DFT (r2SCAN) predicts that LaMgAu4In2 (R-3m, no. 166) has an elastic constant (C11) of 143 GPa, an elastic constant (C12) of 73.8 GPa, an elastic constant (C13) of 65.6 GPa, an elastic constant (C33) of 87.0 GPa, an elastic constant (C44) of 27.1 GPa and an elastic constant (C14) of -14.6 GPa.
DFT (r2SCAN) gives ZrNb3 (Immm, no. 71) an elastic constant (C11) of 216 GPa, an elastic constant (C12) of 118 GPa, an elastic constant (C13) of 104 GPa, an elastic constant (C22) of 178 GPa, an elastic constant (C23) of 129 GPa and an elastic constant (C33) of 206 GPa.
r²SCAN+U predicts that VAs2O7 (P2_1, no. 4) has an elastic constant (C46) of -21.1 GPa.
DFT (r2SCAN) gives SrNb(BO3)2 (P-1) an elastic constant (C44) of 35.5 GPa, an elastic constant (C55) of 37.3 GPa, an elastic constant (C66) of 68.1 GPa, an elastic constant (C14) of -20.2 GPa, an elastic constant (C15) of 9.6 GPa and an elastic constant (C16) of -3.4 GPa.
DFT (r2SCAN) gives AgAu2Zn8 (Immm) an elastic constant (C44) of 57.2 GPa, an elastic constant (C55) of 53.4 GPa and an elastic constant (C66) of 32.1 GPa.
DFT (r2SCAN) gives ordered LaIn0.5Ga0.5 (P4/mmm, no. 123) an elastic constant (C11) of 69.8 GPa, an elastic constant (C12) of 43.5 GPa, an elastic constant (C13) of 46.3 GPa, an elastic constant (C33) of 67.0 GPa, an elastic constant (C44) of 38.9 GPa and an elastic constant (C66) of 41.3 GPa.
r²SCAN+rVV10 gives Ba2PdP3 (P2_1/c, no. 14) an elastic constant (C11) of 86.3 GPa, an elastic constant (C12) of 40.3 GPa, an elastic constant (C13) of 35.0 GPa, an elastic constant (C22) of 144 GPa, an elastic constant (C23) of 39.4 GPa and an elastic constant (C33) of 89.5 GPa.
r²SCAN+rVV10 predicts that C12H10N2O7S2Zn2 (P-1, no. 2) has an elastic constant (C11) of 28.0 GPa, an elastic constant (C12) of 16.1 GPa, an elastic constant (C13) of 16.1 GPa, an elastic constant (C22) of 40.1 GPa, an elastic constant (C23) of 24.8 GPa and an elastic constant (C33) of 40.4 GPa.
r²SCAN+U gives Sr4CoMn2O9 (P1, no. 1) an elastic constant (C24) of 1.5 GPa, an elastic constant (C25) of 4.8 GPa, an elastic constant (C26) of -1.6 GPa, an elastic constant (C34) of 0.0 GPa, an elastic constant (C35) of -5.1 GPa and an elastic constant (C36) of 0.6 GPa.
DFT (r2SCAN) gives Y6CSe5 (C2/m, no. 12) an elastic constant (C44) of 63.5 GPa, an elastic constant (C55) of 65.5 GPa, an elastic constant (C66) of 49.7 GPa, an elastic constant (C15) of -18.2 GPa, an elastic constant (C25) of 17.9 GPa and an elastic constant (C35) of 1.2 GPa.
DFT (r2SCAN) gives CaAgF6 (P-1, no. 2) an elastic constant (C11) of 81.6 GPa, an elastic constant (C12) of 26.8 GPa, an elastic constant (C13) of 22.0 GPa, an elastic constant (C22) of 72.7 GPa, an elastic constant (C23) of 48.3 GPa and an elastic constant (C33) of 69.7 GPa.
DFT (r2SCAN) gives Ca2Rh2Zn (C2/c, no. 15) an elastic constant (C11) of 125 GPa, an elastic constant (C12) of 53.0 GPa, an elastic constant (C13) of 73.8 GPa, an elastic constant (C22) of 105 GPa, an elastic constant (C23) of 45.1 GPa and an elastic constant (C33) of 113 GPa.
r²SCAN+U gives orthorhombic Cr2Mo3O12 (Pbcn) an elastic constant (C11) of 71.0 GPa, an elastic constant (C12) of 7.0 GPa, an elastic constant (C13) of -0.7 GPa, an elastic constant (C22) of 120 GPa, an elastic constant (C23) of 46.6 GPa and an elastic constant (C33) of 113 GPa.
DFT (r2SCAN) predicts that CaPd2F8 (C2/m, no. 12) has an elastic constant (C44) of 16.9 GPa, an elastic constant (C55) of 12.5 GPa, an elastic constant (C66) of 13.2 GPa, an elastic constant (C15) of -19.0 GPa, an elastic constant (C25) of 6.7 GPa and an elastic constant (C35) of -8.0 GPa.
DFT (r2SCAN) predicts that ScMg5Pd6 (P2/m, no. 10) has an elastic constant (C44) of 54.4 GPa, an elastic constant (C55) of 4.2 GPa, an elastic constant (C66) of 56.7 GPa, an elastic constant (C15) of -0.2 GPa, an elastic constant (C25) of 0.5 GPa and an elastic constant (C35) of 1.2 GPa.
DFT (r2SCAN) predicts that Ca4FeNi2C5 (C2/m) has an elastic constant (C44) of 32.6 GPa, an elastic constant (C55) of 74.1 GPa, an elastic constant (C66) of 16.6 GPa, an elastic constant (C15) of -22.0 GPa, an elastic constant (C25) of 2.6 GPa and an elastic constant (C35) of -19.7 GPa.
DFT (r2SCAN) predicts that BaNiRhP2 (I-4m2, no. 119) has an elastic constant (C11) of 148 GPa, an elastic constant (C12) of 30.5 GPa, an elastic constant (C13) of 62.0 GPa, an elastic constant (C33) of 117 GPa, an elastic constant (C44) of 35.6 GPa and an elastic constant (C66) of 12.9 GPa.
r²SCAN+rVV10 gives RbPbPS4 (Pnma) an elastic constant (C44) of 2.8 GPa, an elastic constant (C55) of 2.0 GPa and an elastic constant (C66) of 12.7 GPa.
DFT (r2SCAN) gives Zr3Ni2Si4 (C2/m, no. 12) an elastic constant (C44) of 105 GPa, an elastic constant (C55) of 78.2 GPa, an elastic constant (C66) of 115 GPa, an elastic constant (C15) of -17.2 GPa, an elastic constant (C25) of 2.2 GPa and an elastic constant (C35) of -10.9 GPa.
DFT (r2SCAN) predicts that Ni8Bi8SI (P4, no. 75) (remark: elastically unstable) has an elastic constant (C16) of -0.4 GPa.
DFT (r2SCAN) predicts that perovskite-type SmRh3B has an elastic constant (C11) of 344 GPa, an elastic constant (C12) of 113 GPa and an elastic constant (C44) of 72.7 GPa.
DFT (r2SCAN) predicts that kyawthuite (bismuth antimonate) has an elastic constant (C44) of 104 GPa, an elastic constant (C55) of 75.0 GPa, an elastic constant (C66) of 51.5 GPa, an elastic constant (C15) of -35.7 GPa, an elastic constant (C25) of -4.3 GPa and an elastic constant (C35) of -62.6 GPa.
DFT (r2SCAN) gives YAl2Sn2 (Cmcm, no. 63) (remark: elastically unstable) an elastic constant (C44) of 22.1 GPa, an elastic constant (C55) of 39.6 GPa and an elastic constant (C66) of -1.6 GPa.
DFT (r2SCAN) predicts that Y6As3P2Se (C2/m, no. 12) has an elastic constant (C44) of 83.8 GPa, an elastic constant (C55) of 52.9 GPa, an elastic constant (C66) of 49.6 GPa, an elastic constant (C15) of 16.0 GPa, an elastic constant (C25) of -8.6 GPa and an elastic constant (C35) of -6.9 GPa.
r²SCAN+rVV10 gives TaWSe4 (Pm, no. 6) an elastic constant (C46) of 3.3 GPa.
DFT (r2SCAN) predicts that GaAl2C (R-3m, no. 166) has an elastic constant (C11) of 249 GPa, an elastic constant (C12) of 46.3 GPa, an elastic constant (C13) of 10.0 GPa, an elastic constant (C33) of 380 GPa, an elastic constant (C44) of 21.5 GPa and an elastic constant (C14) of -18.6 GPa.
DFT (r2SCAN) gives YAu2Zn3 (P6/mmm) an elastic constant (C11) of 171 GPa, an elastic constant (C12) of 81.0 GPa, an elastic constant (C13) of 76.7 GPa, an elastic constant (C33) of 207 GPa and an elastic constant (C44) of 44.4 GPa.
DFT (r2SCAN) gives LaMg3Co (P2_1/m, no. 11) an elastic constant (C11) of 69.1 GPa, an elastic constant (C12) of 15.3 GPa, an elastic constant (C13) of 38.9 GPa, an elastic constant (C22) of 68.8 GPa, an elastic constant (C23) of 26.2 GPa and an elastic constant (C33) of 82.2 GPa.
DFT (r2SCAN) gives lanthanum dioxide carbonate (Cmcm, no. 63) an elastic constant (C44) of 70.1 GPa, an elastic constant (C55) of 38.4 GPa and an elastic constant (C66) of 28.7 GPa.
DFT (r2SCAN) predicts that potassium metaarsenate (P-1, no. 2) has an elastic constant (C24) of 0.1 GPa, an elastic constant (C25) of 1.5 GPa, an elastic constant (C26) of -1.9 GPa, an elastic constant (C34) of -1.4 GPa, an elastic constant (C35) of 2.0 GPa and an elastic constant (C36) of 0.6 GPa.
DFT (r2SCAN) gives Ta5Nb4Pt (P4/mmm, no. 123) an elastic constant (C11) of 276 GPa, an elastic constant (C12) of 176 GPa, an elastic constant (C13) of 158 GPa, an elastic constant (C33) of 285 GPa, an elastic constant (C44) of 44.6 GPa and an elastic constant (C66) of 54.5 GPa.
DFT (r2SCAN) gives Ba3Cu4Si4 (C2/m) an elastic constant (C46) of -2.5 GPa.